Calculated properties

Mg2Ti3O8 [P-1] was studied in PBE0, of the electrons alone, at long wavelengths, where its optical anisotropy Δn equals 0.335 and its n equals 2.048.

Within r2SCAN+U, of the electrons alone, at long wavelengths, W3TeO12 [R-3] is found to have an optical anisotropy Δn of 0.013 and a n of 2.456.

Within r2SCAN, of the electrons alone, at long wavelengths, Sr2ThSi2O8 [R-3m] is found to have an optical anisotropy Δn of 0.010 and a n of 1.881.